I-42m Zr3GeO8(101) on Fm-3m Au(111); r2SCAN+rVV10 (remark: an idealized interface; this method failed its lab check); inverse interface capacitance (electronic and ionic response) 2.4 m²/F; static EOT adder with relaxed ions 0.8 Å
CaF$_{2}$(110) on FeCo(110); r2SCAN+rVV10 (remark: an idealized interface; this method failed its lab check); inverse interface capacitance (electronic and ionic response) -1.9 m²/F; static EOT adder with relaxed ions -0.7 Å